Simulation summary

According to r2SCAN+D4, LiOH·3H2O (space group Pm) has a volume of the conventional unit cell of 78.00 Å³, a number of atoms in the cell of 12 and a volume per atom of 6.500 Å³.
According to DFT-r2SCAN, cubic Ir1 Pd1 Si1 (space group F-43m, No. 216) has a volume of the conventional unit cell (Z = 4) of 178.2 Å³ and a volume per atom of 14.85 Å³.
According to DFT-PBEsol, hexagonal Ca1 Cu1 Sb1 (space group P63/mmc, No. 194) has a volume of the conventional unit cell of 135.2 Å³ and a number of formula units Z of 2.
According to MACE-MPA-0 (machine-learned potential), hexagonal Al3 Fe1 Ga3 Hg2 (space group P-62m, No. 189) has a volume of the conventional unit cell (Z = 1) of 156.7 Å³ and a volume per atom of 17.41 Å³.
According to DFT-PBE, rock-salt LiCl has a volume of the conventional unit cell (Z = 4) of 138.3 Å³ and a volume per atom of 17.29 Å³.
At the DFT-r2SCAN level, monoclinic Na2 O3 Pb2 (space group C2/m, No. 12) shows a volume of the conventional unit cell of 605.9 Å³, a number of atoms in the cell of 28 and a volume per atom of 21.64 Å³.
At the DFT (LDA) level, tetragonal Hf2 Pd1 Pt1 (space group P4/mmm, No. 123) shows a volume of the conventional unit cell of 69.19 Å³ and a number of atoms in the cell of 4.
At the MACE-MPA-0 (machine-learned potential) level, rhombohedral Au1 F6 Ir1 (space group R-3, No. 148) shows a volume of the conventional unit cell (hexagonal axes, Z = 3) of 383.3 Å³ and a volume per atom of 15.97 Å³.
According to SevenNet-0 (machine-learned potential), cubic Sc3 Si1 (space group Pm-3m, No. 221) has a volume of the conventional unit cell (4 atoms) of 80.91 Å³ and a volume per atom of 20.23 Å³.
According to DFT-r2SCAN, cubic Nb1 Sn1 Ti2 (space group Fm-3m, No. 225) has a volume of the conventional unit cell (16 atoms) of 285.3 Å³.
At the vdW-DF-C09 level, monoclinic K1 O2 Sr1 Tl1 (space group C2/m, No. 12) shows a volume of the conventional unit cell (Z = 4) of 412.0 Å³.
At the DFT-r2SCAN level, La3Cu3BiSb3 (space group C2) shows a volume of the conventional unit cell (Z = 4) of 981.2 Å³.
At the DFT-r2SCAN level, monoclinic Cu3 Fe1 O4 (space group P21/m, No. 11) shows a volume of the conventional unit cell (16 atoms) of 172.2 Å³.
At the DFT-r2SCAN level, orthorhombic Ga1 In2 O6 Sc1 (space group Pna21, No. 33) shows a volume of the conventional unit cell (40 atoms) of 497.6 Å³ and a volume per atom of 12.44 Å³.
At the DFT-PBEsol level, tetragonal Ba1 O9 Sr2 Ti3 (space group P4/mmm, No. 123) shows a volume of the conventional unit cell of 181.5 Å³ and a number of formula units Z of 1.
According to MACE-MPA-0 (machine-learned potential), orthorhombic Al1 Co3 Rh3 Ta1 (space group Amm2, No. 38) has a volume of the conventional unit cell (Z = 2) of 214.1 Å³ and a volume per atom of 13.38 Å³.
At the DFT-r2SCAN level, alpha-BaZn2As2 (space group Pnma) shows a volume of the conventional unit cell (20 atoms) of 463.4 Å³ and a volume per atom of 23.17 Å³.
According to MS0, CsCl-type TiRu has a volume of the conventional unit cell of 28.92 Å³ and a number of formula units Z of 1.
According to vdW-DF3-opt2, Ba2SrNb2O8 (space group R-3m) has a volume of the conventional unit cell (hexagonal axes) of 658.5 Å³, a number of formula units Z of 3 and a volume per atom of 16.89 Å³.
At the DFT-PBEsol level, cubic Ni5 U1 (space group F-43m, No. 216) shows a volume of the conventional unit cell of 296.9 Å³ and a number of atoms in the cell of 24.
At the DFT-r2SCAN level, RaMg2(AsO4)2 (space group R-3) shows a volume of the conventional unit cell (hexagonal axes) of 527.3 Å³ and a number of formula units Z of 3.
At the r2SCAN+rVV10 level, orthorhombic Ag1 S2 Sc1 Se2 Sn1 (space group Imma, No. 74) shows a volume of the conventional unit cell of 657.4 Å³ and a number of atoms in the cell of 28.
According to r2SCAN+D4, Al5Ta24Se49 (space group Cm) has a volume of the conventional unit cell (Z = 2) of 3362 Å³.
According to r2SCAN+rVV10, orthorhombic Ag2 Mn1 Se4 Si1 (space group Pmn21, No. 31) has a volume of the conventional unit cell of 389.0 Å³, a number of formula units Z of 2 and a volume per atom of 24.31 Å³.